Calculated properties

With r²SCAN, we obtain for CaMgSi (space group Pnma) a F_vib(50 K) of 38 meV per atom, a F_vib(100 K) of 36 meV per atom, a F_vib(200 K) of 22 meV per atom, a F_vib(298 K) of -2 meV per atom, a F_vib(600 K) of -117 meV per atom and a F_vib(1000 K) of -329 meV per atom. Calculations on Rb₃Sc₃HfSe₈ (space group R3̄m) with r²SCAN+rVV10 yield a F_vib(50 K) of 25 meV per atom, a F_vib(100 K) of 20 meV per atom, a F_vib(200 K) of -4 meV per atom, a F_vib(298 K) of -38 meV per atom, a F_vib(600 K) of -188 meV per atom and a F_vib(1000 K) of -447 meV per atom. Calculations on silver ferrite (space group C2/c) with r²SCAN+U yield a F_vib(50 K) of 54 meV per atom, a F_vib(100 K) of 52 meV per atom, a F_vib(200 K) of 40 meV per atom, a F_vib(298 K) of 19 meV per atom, a F_vib(600 K) of -82 meV per atom and a F_vib(1000 K) of -274 meV per atom. Calculations on LaIrSi-type BaPtAs with r²SCAN+rVV10 yield a F_vib(50 K) of 21 meV per atom, a F_vib(100 K) of 14 meV per atom, a F_vib(200 K) of -14 meV per atom, a F_vib(298 K) of -54 meV per atom, a F_vib(600 K) of -219 meV per atom and a F_vib(1000 K) of -497 meV per atom.